rhombohedral Pm₆IO₁₂ (space group R3̄, rhombohedral)
functional: DFT (r2SCAN)
NN I–O separation: 2.03 Å
NN Pm–O separation: 2.29 Å

tetragonal YCo₄B₄ (space group P4₂/nmc, tetragonal)
functional: DFT (r2SCAN)
shortest B–B distance: 1.76 Å
NN Co–B separation: 2.04 Å
NN Y–Co separation: 2.82 Å

orthorhombic BaAu₂SnSe₄ (space group Ama2, orthorhombic)
functional: r2SCAN+rVV10
NN Au–Se separation: 2.47 Å
NN Sn–Se separation: 2.49 Å
NN Ba–Se separation: 3.36 Å

C5H12CuN2O4 (space group P-1)
functional: r2SCAN+rVV10
NN H–C separation: 1.09 Å
NN N–O separation: 1.23 Å
NN C–O separation: 1.42 Å
NN N–C separation: 1.47 Å
NN Cu–O separation: 1.92 Å